DFT results

orthorhombic LaFeO3 (Pnma) / r²SCAN+U and HSE06 / electronic dielectric constant: 5.23 / ionic dielectric constant: 26.7 / refr. index: 2.29 / birefringence: 0.031 / sub-gap reflectivity R: 0.153 / electronic polarizability: 8.53 Å³ per formula unit
YMgO(BO3) (Pnma) / r2SCAN meta-GGA / electronic dielectric constant: 3.08 / ionic dielectric constant: 17.5 / refr. index: 1.76 / birefringence: 0.025 / sub-gap reflectivity R: 0.075 / electronic polarizability: 7.85 Å³ per formula unit
La$_{2}$ZnRhO$_{6}$ (P2$_{1}$/c) / PBEsol+U / electronic dielectric constant: 8.58 / ionic dielectric constant: 17.6 / refr. index: 2.93 / birefringence: 0.275 / sub-gap reflectivity R: 0.241 / electronic polarizability: 21.0 Å³ per formula unit
BaZn$_{2}$Si$_{2}$O$_{7}$ (Cmcm) / r2SCAN meta-GGA / electronic dielectric constant: 2.88 / ionic dielectric constant: 6.07 / refr. index: 1.70 / birefringence: 0.047 / sub-gap reflectivity R: 0.067 / electronic polarizability: 15.5 Å³ per formula unit
CaSi$_{6}$N$_{8}$ (Imm2) / HSE06 hybrid DFT / electronic dielectric constant: 4.14 / refr. index: 2.04 / birefringence: 0.047 / sub-gap reflectivity R: 0.116 / electronic polarizability: 21.4 Å³ per formula unit
6H-Ba$_{3}$LuRu$_{2}$O$_{9}$ / r²SCAN and HSE06 / electronic dielectric constant: 5.74 / ionic dielectric constant: 17.8 / refr. index: 2.40 / birefringence: 0.551 / sub-gap reflectivity R: 0.169 / electronic polarizability: 31.4 Å³ per formula unit
SrZrO$_{3}$ (P4mm) / HSE06 hybrid DFT / electronic dielectric constant: 3.95 / refr. index: 1.99 / birefringence: 0.008 / sub-gap reflectivity R: 0.109 / electronic polarizability: 8.48 Å³ per formula unit
BaSc$_{2}$F$_{8}$ (C2) / HSE06 hybrid DFT / electronic dielectric constant: 2.23 / refr. index: 1.49 / birefringence: 0.023 / sub-gap reflectivity R: 0.039 / electronic polarizability: 11.4 Å³ per formula unit
RbLaF4 (Pnma) / HSE06 hybrid DFT / electronic dielectric constant: 2.30 / refr. index: 1.52 / birefringence: 0.025 / sub-gap reflectivity R: 0.042 / electronic polarizability: 7.27 Å³ per formula unit
RbCu2I3 (Cmcm) / HSE06 hybrid DFT / electronic dielectric constant: 3.93 / refr. index: 1.98 / birefringence: 0.019 / sub-gap reflectivity R: 0.109 / electronic polarizability: 23.4 Å³ per formula unit
BaAg$_{2}$SiSe$_{2}$S$_{2}$ (C2) / r²SCAN and r²SCAN+rVV10 / electronic dielectric constant: 6.17 / ionic dielectric constant: 5.10 / refr. index: 2.48 / birefringence: 0.192 / sub-gap reflectivity R: 0.181 / electronic polarizability: 29.3 Å³ per formula unit
RhPS$_{4}$ (P$\bar{1}$) / HSE06 hybrid DFT / electronic dielectric constant: 6.33 / refr. index: 2.52 / birefringence: 1.004 / sub-gap reflectivity R: 0.186 / electronic polarizability: 19.7 Å³ per formula unit